- MgTi on a-SiO2: DFT-r2SCAN (remark: a learned potential made the glass) effective work function 3.30 eV, work function of the parted electrode 3.32 eV, unrelaxed work of separation 1.57 J/m²
- GaAg3Pd12 (P4/mmm, no. 123), Cu_Ag center (site 1 of 2), 1 in every 6 substituted: DFT-PBEsol density of states within about 0.4 eV of the Fermi level 0.936 states/eV per atom
- FeLa3C3 (Cmcm, no. 63), (110) surface plane, d_slab = 13.4 Å: DFT-PBEsol surface energy 1.6 J/m2
- Mn4CrTa (F-43m, no. 216): DFT-r2SCAN interband ε2 (0.5 eV) 106, interband ε2 (0.75 eV) 51, interband ε2 (1 eV) 49, interband ε2 (1.25 eV) 47, interband ε2 (1.5 eV) 40, interband ε2 (2 eV) 26
- NbFeMn2O6 (R3, no. 146): r2SCAN+U volume 11 Å³/atom
- PtTeCl2 (P-1), sheet, 2 layers: r2SCAN+rVV10 cleavage energy 0.3 J/m2
- Ir2MnTi (Fm-3m, no. 225): DFT-r2SCAN interband ε2 (0.5 eV) 42, interband ε2 (0.75 eV) 44, interband ε2 (1 eV) 40, interband ε2 (1.25 eV) 36, interband ε2 (1.5 eV) 25, interband ε2 (2 eV) 36
- PtBaSi (P213, no. 198): DFT-r2SCAN plasma energy 2.5 eV, root mean square Fermi speed 0.53 ×10⁶ m/s, coupling weighted logarithmic mean phonon energy 16 meV, coupling weighted root mean square phonon energy 24 meV, lambda times mean square phonon energy 94 meV², phonon energy below which half of lambda lies 14 meV